Calculated properties

compound; symmetry; method; remark; total spin moment [μB per formula unit]
NiCo3Si2; #6; r²SCAN; another spin order may be lower; 2.31
RuZnAg2O4; #12; r²SCAN; -; 2.0
NaCaNpCl6; P-31c; r²SCAN+rVV10; -; 4.00
YLi2Cs3Br9; #164; r²SCAN+rVV10; -; 0.98
CoThI6; R3; r²SCAN+U+rVV10; -; 0.00
CsSbBr6; #216; r²SCAN; -; 0.00
CaRuO3 (calcium ruthenium trioxide); #182; r²SCAN; -; 0.00
Cr2Ti3Nb(PO4)6; P1; r²SCAN+U; -; 0.00
Fe6YAs4; #187; r²SCAN; -; 0.00
Co5Ir; P4/mmm; GGA-PBEsol; another spin order may be lower; 7.59
Al3CrO6; R-3; GGA-PBE; -; 0.00
CdAgLi2C8; #187; r²SCAN; -; 0.00
LiNiO2 (lithium nickelate); #12; r²SCAN; the magnetic order is undecided; 1.0
Be18CuBSe16S4; #111; HSE; -; 0.00
Pt3Gd7; #186; r²SCAN; -; 54.76
SnSrBaSeS3; #40; r²SCAN+rVV10; -; 0.00